Computed values

crystal & space group & method & magnetic moment [μB/formula unit] \\
\hline
Sr$_{5}$Bi$_{2}$O$_{2}$ & P4/mmm, No. 123 & HSE06 hybrid DFT & 0.00 \\
CsAg$_{2}$Fe$_{2}$F$_{7}$ & I4/mmm, No. 139 & PBE+U & 0.00 \\